DFT results

MgF2 (Pbcn), interstitial F, in the growth that favours it most | r2SCAN with HSE06 band edges | charge-state +1 formation energy (E_F at the VB maximum): 1.58 eV | charge-state 0 formation energy (E_F at the VB maximum): 2.85 eV | charge-state -1 formation energy (E_F at the VB maximum): 5.98 eV
orthorhombic ordered Cd0.5Zn0.5O (Pna2_1, #33), point defect V_Zn | HSE06 | charge-state transition level (2+/0) referenced to the VBM: 0.67 eV | charge-state transition level (2+/0) under the CBM: 0.93 eV | charge-state transition level (0/−) referenced to the VBM: 1.05 eV | charge-state transition level (0/−) under the CBM: 0.55 eV | charge-state transition level (−/2−) referenced to the VBM: 1.18 eV | charge-state transition level (−/2−) under the CBM: 0.42 eV
MnWO4 (P2/c), at 300 K | r2SCAN+U | frequency at which the normalised accumulated lattice thermal conductivity for 100 nm crystallites reaches 50%: 84 cm^-1 | frequency at which the normalised accumulated lattice thermal conductivity for 100 nm crystallites reaches 90%: 322 cm^-1
monoclinic ZnScInTe3 (P2_1/m, #11) | r2SCAN+rVV10 | electron effective mass m*: 0.57 m_e
ordered Hf0.5Zr0.5O2 (P2_1, #4), mobile electrons | HSE06 + spin-orbit coupling | highest power factor normalised by the relaxation time at 300 K: 22 ×10¹⁰ W/(m K² s) | highest power factor normalised by the relaxation time at 600 K: 40 ×10¹⁰ W/(m K² s) | highest power factor normalised by the relaxation time at 900 K: 48 ×10¹⁰ W/(m K² s)
half-Heusler TmNiSb (110) deposited on cubic FeSi (110) | r2SCAN+rVV10 | separation work: 3.30 J/m2 | shortest interatomic distance across the interface: 2.31 angstrom | interface dipole: -1.78 eV
monoclinic LaGa3O6 (C2/c, #15) | HSE06 | E_f: -2.38 eV/atom
rhombohedral GeSi8C (R3m, #160), at 16 GPa | r2SCAN | ΔV/V_0: -11.81 %